Computed values

When rhombohedral Y8AuSb3Te4 [R-3m, No. 166] is calculated with r2SCAN+rVV10, the ΔH_f is -1.44 eV/atom.

We ran DFT-HSE06 on the (10-10) surface of MgZnSSe [P63mc] (6.9 Å film) and found that its conduction band minimum below the vacuum level is 3.32 eV.

When a Ca(OH)2/MoO3 heterobilayer is calculated with HSE06 with r2SCAN's spin-orbit shift (remark: unreliable, as it has next to no gap), the calculated energy gap of MoO3 is 3.04 eV and the calculated energy gap of Ca(OH)2 is 5.13 eV.

When a tetragonal ZrMn2B2(100) slab [I4/mmm, No. 139] (11.8 Å slab) is calculated with DFT (LDA), the magnetization M is 0.59 Bohr magnetons per atom.

When SrYAl6 [Pmm2] is calculated with DFT-r2SCAN, the volume per atom is 21.4 Å^3/atom.

When FeZr6Cl15 [Im-3m] is calculated with DFT-HSE06, the calculated minimum direct band gap is 0.85 eV.

We ran r2SCAN with HSE06 band edges on a magnesium-on-tellurium antisite defect in orthorhombic MgTe2O5 [Pbcn, No. 60] (remark: further charges may be stable) and found that its unpaired electron count at charge -1 is 1 and its unpaired electron count at charge -2 is 0.00.

We ran RPBE on a rhombohedral InGe6Se8(0001) slab [R-3, No. 148] and found that its H adsorption energy (RPBE) is -0.22 eV.

When tetragonal TiTaN2 [P4/mmm, No. 123] is calculated with DFT-r2SCAN, the dω/dP of the highest-frequency phonon is 3.5 cm-1/GPa, the −d ln ω_max/d ln V is 2.11, the smallest Gruneisen parameter of phonon modes at 50 cm-1 and above is 1.0 and the volumetric elastic modulus is 326 GPa.

We ran DFT-r2SCAN on ScMn5Al7 [Imm2] and found that its first-neighbor distance r(Mn–Mn) is 2.51 Å, its shortest Mn–Al distance is 2.53 Å and its shortest Sc–Al distance is 2.92 Å.

We ran r2SCAN+U on orthorhombic Rb2CrCl5·H2O [Pnma, No. 62] and found that its shear modulus is 7.1 GPa, its E is 18.2 GPa, its Poisson ratio is 0.28, its density ρ is 2.81 g/cc, its K is 12.3 GPa and its universal anisotropic index is 2.7.

When nitrogen on the sulfur site in monoclinic Ac3Si2S8I [C2/c, No. 15] (crystallographic site 8f, atomic coordinates (0.15, 0.1, 0.85)) is calculated with DD-RSH-CAM (remark: further charges may be stable), the E(-1/0) - E_VBM is 1.22 eV and the E_CBM - E(-1/0) is 3.40 eV.

We ran PBEsol+DMFT on RuIrNi4Al2C [P4/mmm] (+2.4% uniaxial strain along [110]) and found that its max. long-lived d moment (PM state) is 0.135 μ_B, its largest unscreened (instantaneous) d-shell local moment is 1.489 μ_B and its quasiparticle mass enhancement 1/Z is 1.318.

We ran HSE03 on an orthorhombic Ag3SiTe4(010) slab [Pmn21, No. 31] (7.6 Å slab) and found that its calculated electronic band gap is 0.00 eV.

We ran r2SCAN with HSE06 band edges on europium on the zirconium site in tetragonal ordered Zr0.75Ti0.25O2 [I-42m, No. 121] (2a site at (0, 0, 0)) and found that its unpaired electron count at charge 0 is 5, its unpaired electron count at charge -1 is 6 and its unpaired electron count at charge -2 is 7.

We ran r2SCAN+rVV10 shifted to the HSE06 gap on CsCl-type TlBr and found that its optical absorption coefficient for vertical transitions at a wavelength of 589 nm is 0.00 per μm and its η_max of an ideal 0.5 μm thick solar cell (direct transitions only) is 12.1 %.

We ran DFT-r2SCAN on monoclinic RbH2PO4·H2O [P21/c, No. 14] and found that its E(VB) − E(VB−1) is 0.00 eV.

When tetragonal ordered K0.5Li0.5InBr4 [I-4m2, No. 119] is calculated with r2SCAN+rVV10, the shortest In–Br distance is 2.51 Å, the shortest Li–Br distance is 3.08 Å and the shortest K–Br distance is 3.18 Å.

When double perovskite Ba2NiMoO6 [Fm-3m, No. 225] (at 300 kelvin) is calculated with r2SCAN+U, the median free path of the heat carriers is 32 nm, the median velocity of the phonons responsible for heat conduction is 3.0 km s⁻¹ and the κ-weighted median phonon relaxation time is 10 ps.

We ran r2SCAN+rVV10 on orthorhombic Cs2Ni2RhS4 [Fmmm, No. 69] and found that its magnitude of e²qQ/h at the S site is 6.20 MHz and its highest NQR transition frequency for S is 3.45 MHz.

When monoclinic Li7Cu [C2/m, No. 12] is calculated with PET-OMat-S (machine-learned potential), the ΔH_f is 0.00 eV/atom.

We ran DFT-r2SCAN on hollandite-type BaRu6O12 (at 600 kelvin) (remark: metallic, and in good metals electrons carry most of the heat; the lattice part leaves out scattering by electrons, so may be too high) and found that its lattice component of thermal conductivity (κ_l) is 3.1 W/(m·K), its lattice thermal conductivity κ_l in the absence of isotopic disorder is 3.1 W/(m·K), its lattice thermal conductivity κ_L for 100 nm grains is 2.6 W/(m·K), its thermal diffusivity α (lattice only) is 0.98 mm²/s, its C_V/V is 3.15 MJ/(m³ K) and its heat-capacity-weighted anharmonic linewidth (% of frequency) is 2.1.

When an orthorhombic Sc3GeTe2(150) slab [Immm, No. 71] is calculated with r2SCAN+rVV10, the work function is 3.61 eV.

We ran DFT-PBEsol on monoclinic LaBrI2 [P21/m, No. 11] and found that its compression modulus is 27 GPa.